Computed values

Within PET-OMAD-S (machine-learned potential), TaSnSi6C4Ge4 (Amm2) is found to have a lowest optical phonon at the zone centre (negative if imaginary) of -105.8 cm⁻¹.
BaMnCoP2 (I-4m2) was studied in DFT (r2SCAN), where its formation energy equals -0.89 eV per atom.
RbRhTe2 (R-3m) was studied in DFT (r2SCAN), where its lowest optical phonon at the zone centre (negative if imaginary) equals 63.35 cm⁻¹, its mean lattice thermal conductivity at 300 K equals 2.878 W/(m K), its lattice thermal conductivity across the c axis at 300 K equals 3.583 W/(m K), its lattice thermal conductivity along the c axis at 300 K equals 1.467 W/(m K) and its mean lattice thermal conductivity at 300 K with a single isotope of each element equals 2.900 W/(m K).
Mg2ZnS3 (Cmc2_1) (temperature: 300) was studied in r2SCAN+rVV10, where its lattice thermal conductivity in its best direction at 300 K by the Boltzmann equation in r2SCAN equals 15.63 W/(m K), its mean lattice thermal conductivity with one isotope of each element at 300 K by the Boltzmann equation in r2SCAN equals 14.37 W/(m K), its share of the heat-carrying phonons' scattering that is by four-phonon collisions at 300 K by the Boltzmann equation in r2SCAN equals 10.0 %, its free path beyond which half of the heat is carried at 300 K by the Boltzmann equation in r2SCAN equals 97.7 nm, its lattice thermal conductivity along a at 300 K by the Boltzmann equation in r2SCAN equals 12.42 W/(m K) and its lattice thermal conductivity along b at 300 K by the Boltzmann equation in r2SCAN equals 13.38 W/(m K).
YOs2Si2 (I4/mmm) was studied in DFT (r2SCAN), where its shear modulus equals 92.4 GPa, its Young's modulus equals 236 GPa, its Poisson ratio equals 0.28, its density equals 10.5 g/cm³, its hydrostatic bulk modulus equals 176 GPa and its universal anisotropy index equals 0.15.
BaSrMgAs2 (Cmc2_1) was studied in DFT (r2SCAN), where its powder d equals 10.7 pm/V, its largest d with pump and harmonic polarised alike equals 15.8 pm/V and its Miller ratio equals 0.033 pm/V.
PaOSI (R3m) was studied in r2SCAN+rVV10, where its hole mass (in the ab plane) equals 0.53 m_e and its hole mass (along c) equals 4.1 m_e.
Na3MnRh3S8 (R-3m) was studied in DFT (r2SCAN), where its volume equals 18.7 Å³ per atom.
Chevrel-phase Mo3S4 was studied in DFT (r2SCAN), where its specific heat at 300 K equals 0.390 J/(g K).
Within DFT (r2SCAN), TiTaN (P3m1) is found to have a density of 10.52 g/cm³, an energy above competing phases of 42 meV/atom, a cohesive energy of 7.08 eV/atom and a states at Fermi level of 0.26 per eV per atom.
Within r2SCAN+rVV10 with HSE06 band edges, F on Te's site in K2Te3 (Pnma) (site 4c at 0.24 0.25 0.79) is found to have a zero phonon line (electron capture at charge 0) of 0.69 eV, a relaxation energy (electron capture at charge 0) of 0.34 eV, a mean phonon energy (electron capture at charge 0) of 13 meV, a lower bound on the Huang Rhys factor (electron capture at charge 0) of 25.8, a classical barrier to nonradiative capture (electron capture at charge 0) of 0.09 eV and an emission peak if radiative (electron capture at charge 0) of 0.35 eV.
Y6Zn5Si (Cmmm) was studied in DFT (r2SCAN), where its interband ε2 (0.5 eV) equals 33, its interband ε2 (0.75 eV) equals 14, its interband ε2 (1 eV) equals 15, its interband ε2 (1.25 eV) equals 22, its interband ε2 (1.5 eV) equals 26 and its interband ε2 (2 eV) equals 22.
Within r2SCAN+rVV10, non-crystalline Zn0.58Si0.3W0.12O1.54 (remark: a learned potential made the glass; this method failed its lab check; its conductivities tend to be low) is found to have a Allen-Feldman thermal conductivity (600 K) of 0.678 W/(m K).
Rb3NpF7 (Cm) was studied in DFT (r2SCAN), where its magnetic moment equals 0.00 μB per atom.
Within r2SCAN+rVV10 with HSE06 band edges, TaSi2(0001) (P6_422) on AlInAs2(100) (P-4m2) [zincblende (110)] (remark: this method failed a lab check: a barrier's change between two metals on one substrate) is found to have an electron barrier of 0.61 eV and a hole barrier of 0.78 eV.
non-crystalline C0.86Si0.14 (density 2.737 g/cm³) was studied in r2SCAN+rVV10 (remark: a learned potential made the glass), where its harmonic heat capacity (500 K) equals 1.14 J/(g K) and its harmonic heat capacity (600 K) equals 1.27 J/(g K).
Within DFT (r2SCAN), Cs4CaPb3F12 (Im-3m) is found to have a nearest neighbours (Ca–F) of 2.27 Å, a nearest neighbours (Pb–F) of 2.38 Å and a nearest neighbours (Cs–F) of 3.36 Å.
ZnInPS (R3m) was studied in DFT (r2SCAN) (remark: signs depend on the cell's orientation), where its second-harmonic coefficient (d33) equals 46.3 pm/V, its second-harmonic coefficient (d22) equals -18.7 pm/V and its second-harmonic coefficient (d31) equals -8.84 pm/V.
K2IrCl5·H2O (Pnma) was studied in DFT (r2SCAN), where its elastic constant (C44) equals 11.8 GPa, its elastic constant (C55) equals 11.1 GPa and its elastic constant (C66) equals 9.9 GPa.
La2CoAu (R-3m) was studied in DFT (r2SCAN), where its mean Bader basin volume (La) equals 23.9 Å³, its mean Bader basin volume (Co) equals 24.1 Å³ and its mean Bader basin volume (Au) equals 33.4 Å³.
Within hybrid DFT (HSE06), NaPbCuF6 (P312) is found to have a calculated band gap of 2.31 eV.
Within r2SCAN+rVV10, Hg3ZrS2Cl6 (P21/c) is found to have a rms displacement along one axis at 0 K (Hg) of 0.044 Å, a rms displacement along one axis at 0 K (Zr) of 0.042 Å, a rms displacement along one axis at 0 K (S) of 0.053 Å and a rms displacement along one axis at 0 K (Cl) of 0.066 Å.
LiTiO2 (Fddd) was studied in r2SCAN+U, where its formation energy equals -2.85 eV per atom.
Within hybrid DFT (HSE06), SrSbBr (P21/m) (remark: without spin-orbit coupling) is found to have a calculated band gap of 0.00 eV.